DFT results

[DFT-r2SCAN] ZrHf2Sb (Cmcm): average net Bader charge per Hf atom = 0.42 e, average net Bader charge per Zr atom = 0.99 e, average net Bader charge per Sb atom = -1.82 e
[DFT-r2SCAN] NiPt5 (Cmmm): average net Bader charge per Ni atom = 0.57 e, average net Bader charge per Pt atom = -0.11 e
[r2SCAN+rVV10] C3H10NBr (P21/m): average net Bader charge per C atom = 0.24 e, average net Bader charge per H atom = 0.11 e, average net Bader charge per N atom = -1.10 e, average net Bader charge per Br atom = -0.76 e
[r2SCAN+U] In2CeCsCl6 (R3): average net Bader charge per Cs atom = 0.89 e, average net Bader charge per Ce atom = 2.09 e, average net Bader charge per In atom = 0.80 e, average net Bader charge per Cl atom = -0.76 e
[DFT-r2SCAN] GaInCa3 (Cmcm): average net Bader charge per Ca atom = 1.23 e, average net Bader charge per In atom = -1.89 e, average net Bader charge per Ga atom = -1.79 e
[DFT-r2SCAN] W3Hf2Si4 (P2_1/c): average net Bader charge per Hf atom = 1.54 e, average net Bader charge per W atom = 0.07 e, average net Bader charge per Si atom = -0.82 e
[DFT-r2SCAN] RhRu4Ti5 (P4/mmm): average net Bader charge per Ti atom = 1.45 e, average net Bader charge per Ru atom = -1.45 e, average net Bader charge per Rh atom = -1.43 e
[DFT-r2SCAN] Ga4PtLa (Cmcm): average net Bader charge per La atom = 1.44 e, average net Bader charge per Pt atom = -1.50 e, average net Bader charge per Ga atom = 0.02 e
[DFT-r2SCAN] PtRh3LaB (P6/mmm): average net Bader charge per La atom = 1.63 e, average net Bader charge per Rh atom = -0.32 e, average net Bader charge per Pt atom = -0.67 e, average net Bader charge per B atom = 0.01 e
[DFT-r2SCAN] wurtzite CdO (P63mc): average net Bader charge per Cd atom = 1.21 e, average net Bader charge per O atom = -1.21 e
[DFT-r2SCAN] AlCo2Hf2 (Immm): average net Bader charge per Hf atom = 1.39 e, average net Bader charge per Co atom = -2.04 e, average net Bader charge per Al atom = 1.31 e
[DFT-r2SCAN] YZr3Co8 (R3m): average net Bader charge per Y atom = 1.46 e, average net Bader charge per Zr atom = 1.39 e, average net Bader charge per Co atom = -0.70 e
[DFT-r2SCAN] AlAgPdHf (F-43m): average net Bader charge per Hf atom = 1.68 e, average net Bader charge per Pd atom = -1.61 e, average net Bader charge per Ag atom = -1.04 e, average net Bader charge per Al atom = 0.97 e
[DFT-r2SCAN] GaRu5Ti6 (Immm): average net Bader charge per Ti atom = 1.41 e, average net Bader charge per Ru atom = -1.54 e, average net Bader charge per Ga atom = -0.77 e
[DFT-r2SCAN] Zn4Au4Ag (I4/m): average net Bader charge per Ag atom = 0.12 e, average net Bader charge per Au atom = -0.47 e, average net Bader charge per Zn atom = 0.44 e
[DFT-r2SCAN] NiZrSi (Pnma): average net Bader charge per Zr atom = 1.55 e, average net Bader charge per Ni atom = -0.64 e, average net Bader charge per Si atom = -0.91 e
[r2SCAN+rVV10] Ag3SF6 (Cmc2_1): average net Bader charge per Ag atom = 0.50 e, average net Bader charge per S atom = 2.62 e, average net Bader charge per F atom = -0.68 e
[DFT-r2SCAN] NiAuAl2 (P4/mmm): average net Bader charge per Ni atom = -1.89 e, average net Bader charge per Au atom = -1.64 e, average net Bader charge per Al atom = 1.77 e
[r2SCAN+rVV10] ZrCuAgTe3 (C2/m): average net Bader charge per Ag atom = 0.09 e, average net Bader charge per Cu atom = 0.09 e, average net Bader charge per Zr atom = 1.73 e, average net Bader charge per Te atom = -0.64 e
[DFT-r2SCAN] Cu3In (Pmmn): average net Bader charge per Cu atom = -0.12 e, average net Bader charge per In atom = 0.37 e
[r2SCAN+rVV10] C10H10ClFN2OS (P-1): average net Bader charge per C atom = 0.32 e, average net Bader charge per H atom = 0.17 e, average net Bader charge per O atom = -1.23 e, average net Bader charge per N atom = -1.33 e, average net Bader charge per S atom = 0.03 e, average net Bader charge per Cl atom = -0.31 e
[DFT-r2SCAN] Ba6PtAg3 (P21/c): average net Bader charge per Ba atom = 1.03 e, average net Bader charge per Pt atom = -1.85 e, average net Bader charge per Ag atom = -1.45 e
[DFT-r2SCAN] SnPt9Ti2 (P4/mmm): average net Bader charge per Ti atom = 1.71 e, average net Bader charge per Pt atom = -0.51 e, average net Bader charge per Sn atom = 1.17 e
[DFT-r2SCAN] GaPd2Ba5 (I4/mcm): average net Bader charge per Ba atom = 0.97 e, average net Bader charge per Pd atom = -1.44 e, average net Bader charge per Ga atom = -1.99 e